Calculated properties

Q: What does DFT-HSE06 give for Cd2Hg2Se3Te (P3m1) (remark: doubtful: the gap is so narrow that the bands may be inverted)?
A: The hole mass (harmonic mean over directions) is 0.122 m_e.

Task: estimate the DFT (LDA) result for V2IrC (#160) (ε = +1% along [11-20], all other strain components zero).
Answer: calculated band gap 0.0 eV